First-principles data

LaY3S6 (P21/m)
functional: r2SCAN
remark: without LO-TO splitting
highest zone-center phonon: 344 cm-1

monoclinic CaGe₂O₅
functional: PBEsol
lowest optical phonon at the zone centre (negative if imaginary): 75.89 cm⁻¹
mean electronic relative permittivity: 3.886
long-wavelength refractive index (mean over directions): 1.971

L12 Mn₃Ir
functional: BEEF-vdW
spin moment of Mn: 2.96 μB
expt.: ordered moment 2.6 μB (L12 (AuCu3 type), for Mn)

FeGe2SeTe2 (C2/m)
functional: TM
remark: doubtful: the cell's symmetry or starting geometry may have kept it from a lower structure
density of states within about 0.4 eV of the Fermi level: 0.463 states/eV per atom
largest spin moment on one atom: 2.946 μB

SrCa2F6 (I4/mmm), at 600 K
functional: r2SCAN
median free path (heat carriers): 5.5 nm
median speed (heat carriers): 3.1 km/s
median lifetime (heat carriers): 1.9 ps

Ba₂IrZnN (#123), -1% uniaxial strain along [110]
functional: HISS
remark: without LO-TO splitting
highest zone-center phonon: 812 cm-1

delta-PtBi₂
functional: r²SCAN+rVV10
states at the Fermi level: 0.42 per eV per atom

hexagonal BeO (101̄0) covered by tetragonal BaNb₇O₉ (001)
functional: r²SCAN+rVV10 with HSE06 band edges
remark: this method failed a lab check: a barrier's change between two metals on one substrate
electron barrier: 5.56 eV
hole barrier: 4.04 eV

Sc₃Ir₂Cu (#65)
functional: r2SCAN
bulk modulus: 146 GPa

CuGePS (112̄0) (#160), 7.5 Å film
functional: SOGGA
remark: doubtful: it includes the strain energy of another functional's geometry
surface energy: 0.7 J/m2

antifluorite Li₂Se
functional: r2SCAN
electron Frohlich coupling: 1.22
electron polaron binding: 60 meV
electron polaron mass: 0.47 m_e
hole Frohlich coupling: 2.07
hole polaron binding: 102 meV
hole polaron mass: 1.7 m_e

Pd₃Tl₂Se₂ (#166)
functional: r2SCAN
band centre from the Fermi level (filled shells, Se 4p): -3.36 eV

α-quartz SiO₂, V_{O}–V_{O}
functional: HSE06
remark: v_O–v_O(+4) may not be converged; shallow levels aren't counted
highest stable charge: 4 e

TbFCl₂ (#15)
functional: PBEsol
lattice constant a: 8.800 Å
lattice constant b: 5.814 Å
lattice constant c: 6.767 Å
density: 5.069 g/cm³
mean distance to the nearest neighbour: 2.477 Å
β of the conventional cell: 109.7 °

Sc₃CuGa₂ (011̄1) (#164)
functional: r2SCAN
surface energy: 1.4 J/m2

ZnGeAsP (#9), Sb_{Ge} center
functional: HSE06
transition level above valence band (+1/0): 1.39 eV
transition level below conduction band (+1/0): 0.21 eV
transition level above valence band (0/-1): 1.58 eV
transition level below conduction band (0/-1): 0.03 eV